Computed values

According to r2SCAN with HSE06 band edges, V_Si in scheelite-type ZrSiO4 (remark: further charges may be stable) has a zero-phonon line (ZPL) for electron capture at q = -1 of 3.56 eV, an E_rel (e⁻ capture at q = -1) of 1.27 eV, an average phonon energy ⟨ħω⟩ for electron trapping at a defect of charge -1 of 82 meV, a lower limit on the Huang–Rhys factor for electron capture by a center of charge -1 of 15.4, a configuration-coordinate crossing-point barrier for electron capture by the -1 charge state of 1.03 eV and a PL band maximum ħω_max for radiative capture of a CBM electron in charge state -1 of 2.29 eV. According to PBEsol, PdPtH6 (R-3) (-0.8% biaxial strain in the (10-10) plane) has a wavenumber of the lowest-lying optical phonon at the Brillouin zone centre (negative if imaginary) of 102.6 1/cm.